First-principles data

Na₂LiRhO₄ (P2/m, monoclinic) was studied in r²SCAN, where its largest magnetic moment from the spin density integrated over an atomic sphere equals 0.85 μ_B. Within r²SCAN+rVV10 with HSE06 band edges, the point defect V_Mg in ordered Mg₀.₂₅Cd₀.₇₅Se (P-43m, cubic) is found to have an unpaired electron count at charge +2 of 0.00, an unpaired electron count at charge -1 of 1 and an unpaired electron count at charge -2 of 0.00. FeBSe₃ (C2/m, monoclinic) was studied in r²SCAN+rVV10, where its density equals 5.44 g/cm³, its ΔE vs. competing phases equals 68 meV atom⁻¹ and its crystal binding energy relative to isolated atoms equals 4.10 eV/atom. Within SevenNet-l3i5 (machine-learned potential), Y3GaO6 (Cmc21) (at 8 GPa) is found to have a volume per atom of 13 Å3/atom.